Calculated properties

Ba2HBr2F (P-4m2)
functional: r²SCAN+rVV10
phonon cut-off frequency ν_max: 896 1/cm
maximum ωLO(Γ): 896 1/cm
⟨ωph⟩: 236 1/cm
Debye temperature ΘD based on the mean phonon frequency ⟨ω⟩: 452 K
widest phononic band gap: 502 1/cm
E_ZPE: 43.9 meV atom⁻¹

AgMg2InS4 (Cm)
functional: r2SCAN meta-GGA
phonon cut-off frequency ν_max: 407 1/cm
maximum ωLO(Γ): 407 1/cm
⟨ωph⟩: 207 1/cm
Debye temperature ΘD based on the mean phonon frequency ⟨ω⟩: 397 K
widest phononic band gap: 0 1/cm
E_ZPE: 38.5 meV atom⁻¹

Mg2Mn3CrS8 (C2/m)
functional: r2SCAN meta-GGA
phonon cut-off frequency ν_max: 387 1/cm

Ba6PtTi5O18 (P3m1)
functional: r2SCAN meta-GGA
phonon cut-off frequency ν_max: 789 1/cm
⟨ωph⟩: 317 1/cm
Debye temperature ΘD based on the mean phonon frequency ⟨ω⟩: 609 K
widest phononic band gap: 24 1/cm
E_ZPE: 59.0 meV atom⁻¹
specific isochoric heat capacity cv at T = 298 K: 0.388 J g⁻¹ K⁻¹